Simulation summary

- ScIn6S8 [Fm-3m]: r2SCAN meta-GGA ΔH_f -0.85 eV per atom
- ordered K₀.₅Na₁.₅AuBi [Pm]: r2SCAN+rVV10 ΔH_f -0.41 eV per atom
- RuIrGa₂ [Fm3̄m]: optB88-vdW (remark: doubtful: it includes the strain energy of another functional's geometry) ΔH_f -0.27 eV per atom
- Mg₂TiO₄ [Imma]: HSE06 hybrid DFT ΔH_f -3.04 eV per atom; vs measured: Mg2TiO4 (Fd-3m): formation enthalpy -2164 kJ/mol (298 K)